r²SCAN gives Ti3O3N2 in Cmc21 a distance between the nearest titanium and nitrogen atoms of 1.87 Å and a distance between the nearest titanium and oxygen atoms of 1.90 Å.

r²SCAN gives Sc4MnRu5 in P4/mmm a distance between the nearest manganese and ruthenium atoms of 2.63 Å and a distance between the nearest scandium and ruthenium atoms of 2.73 Å.

r²SCAN predicts that YZrRh in P-62m has a distance between the nearest zirconium and rhodium atoms of 2.62 Å and a distance between the nearest yttrium and rhodium atoms of 2.88 Å.

r²SCAN predicts that Sr4Al5 in P63/mmc has an Al–Al nearest-neighbor distance of 2.74 Å and a distance between the nearest strontium and aluminum atoms of 3.38 Å.

r2SCAN+rVV10 gives BaBSe3 in C2/m a distance between the nearest boron and selenium atoms of 1.90 Å and a distance between the nearest barium and selenium atoms of 3.23 Å.

r2SCAN+U gives LiFe3O4 in P-1 a distance between the nearest lithium and oxygen atoms of 2.00 Å and a distance between the nearest iron and oxygen atoms of 2.06 Å.

r2SCAN+rVV10 predicts that CuH8C10O4F6 in P-1 has a distance between the nearest hydrogen and carbon atoms of 1.08 Å, a distance between the nearest carbon and oxygen atoms of 1.27 Å, a distance between the nearest carbon and fluorine atoms of 1.34 Å and a distance between the nearest copper and oxygen atoms of 1.91 Å.

r²SCAN predicts that α-Ho2Si2O7 has a distance between the nearest silicon and oxygen atoms of 1.59 Å and a distance between the nearest holmium and oxygen atoms of 2.18 Å.

r²SCAN predicts that MgPaPuO6 in P-31c has a distance between the nearest magnesium and oxygen atoms of 2.11 Å, a distance between the nearest plutonium and oxygen atoms of 2.13 Å and a distance between the nearest protactinium and oxygen atoms of 2.20 Å.

r2SCAN+rVV10 predicts that SmDyNCl3 in C2/m has a distance between the nearest dysprosium and nitrogen atoms of 2.22 Å, a distance between the nearest samarium and nitrogen atoms of 2.34 Å, a distance between the nearest dysprosium and chlorine atoms of 2.74 Å and a distance between the nearest samarium and chlorine atoms of 2.81 Å.

r²SCAN gives Cd3PtO2(BO3)2 in C2/m a distance between the nearest boron and oxygen atoms of 1.35 Å, a distance between the nearest platinum and oxygen atoms of 2.01 Å and a distance between the nearest cadmium and oxygen atoms of 2.24 Å.

r2SCAN+rVV10 predicts that TlHg2InBr4 in P1 has a distance between the nearest indium and bromine atoms of 2.50 Å, a Hg–Hg nearest-neighbor distance of 3.17 Å and a distance between the nearest thallium and mercury atoms of 3.18 Å.

r²SCAN gives CsDy(SeO4)2 in P-3 a distance between the nearest selenium and oxygen atoms of 1.62 Å, a distance between the nearest dysprosium and oxygen atoms of 2.24 Å and a distance between the nearest cesium and oxygen atoms of 3.28 Å.

r²SCAN gives Sc4MgRu in P4/mmm a distance between the nearest scandium and ruthenium atoms of 2.76 Å and a distance between the nearest scandium and magnesium atoms of 3.23 Å.

r²SCAN predicts that spinel CdCr2Se4 in Fd-3m has a distance between the nearest chromium and selenium atoms of 2.55 Å and a distance between the nearest cadmium and selenium atoms of 2.61 Å.

r2SCAN+rVV10 predicts that K2Zn2Te2S in C2/m has a distance between the nearest zinc and sulfur atoms of 2.27 Å, a distance between the nearest zinc and tellurium atoms of 2.68 Å and a distance between the nearest potassium and sulfur atoms of 3.09 Å.